Calculated properties

crystal, symmetry, functional, result
MgP4, P21/c, LAK, conventional cell volume (Z = 2) 200.2 Å³
PtCu3, "Cmmm, No. 65", PET-MAD-S 1.6 (machine-learned potential), unit cell volume (Z = 2) 100.6 Å³
In2AlGa5P6Sb2, "Cm, No. 8", PET-OMAD-S (machine-learned potential), volume of the unit cell (32 atoms) 750.7 Å³
LiRhZnSi, F-43m, r2SCAN, volume of the conventional unit cell (Z = 4) 203.7 Å³
V2GeO4F2, Pnma, r2SCAN, unit cell volume (Z = 4) 406.3 Å³
tetragonal LaC2, I4/mmm, PBEsol, unit cell volume 98.81 Å³; number of atoms in the cell 6; volume per atom 16.47 Å³
CuPt-ordered GaAlAs2, -, r2SCAN+rVV10, cell volume V (hexagonal axes) 271.6 Å³; number of formula units Z 3
AgAlTi2O6, R-3, r2SCAN, cell volume (hexagonal axes) 657.6 Å³; number of formula units Z 6
In9GaSn2, Pmmm, r2SCAN, cell volume V (12 atoms) 310.4 Å³
SiTe, "C2, No. 5", rVV10, unit-cell volume (8 atoms) 249.7 Å³
In3GaTe2Se2, "Cm, No. 8", PET-MAD-S 1.6+D3(BJ) (machine-learned potential), unit cell volume (16 atoms) 505.1 Å³
MnFe2As, Fm-3m, PBE, cell volume 185.0 Å³; number of atoms in the cell 16
AlB3P2Bi2, "Cmm2, No. 35", r2SCAN-L, volume of the conventional unit cell 290.1 Å³; number of atoms in the cell 16
Ti2ZnAl, "I4/mmm, No. 139", r2SCAN, volume of the conventional unit cell (8 atoms) 124.6 Å³
MnFePtCo, "Pmmm, No. 47", SevenNet-l3i5 (machine-learned potential), cell volume (4 atoms) 50.15 Å³; volume per atom 12.54 Å³
Ta2V2CN, P-3m1, PBEsol, unit cell volume (Z = 1) 72.10 Å³
Mg3ZnSe4, "P-43m, No. 215", PBEsol, cell volume V 201.4 Å³; number of formula units Z 1; volume per atom 25.18 Å³
LaAlN2, "I-42d, No. 122", r2SCAN+rVV10, volume of the unit cell (16 atoms) 223.4 Å³; volume per atom 13.96 Å³
YCoAl5, "P4/mmm, No. 123", r2SCAN-L, unit cell volume (7 atoms) 118.2 Å³; volume per atom 16.89 Å³
Hf4WSi5, "R-3m, No. 166", PW91, unit cell volume (hexagonal axes) 556.7 Å³; number of atoms in the cell 30
Ag2Au6BiSb, "C2, No. 5", r2SCAN, volume of the conventional unit cell 390.3 Å³; number of formula units Z 2; volume per atom 19.52 Å³
SrCd2SnSi, I4mm, SCAN+rVV10, cell volume (10 atoms) 248.1 Å³
Pb2RuTaO6, "P4/mmm, No. 123", PBEsol, volume of the unit cell (Z = 1) 127.5 Å³
La3CuGeSe7, "P63, No. 173", RPBE, unit cell volume (Z = 2) 651.8 Å³; volume per atom 27.16 Å³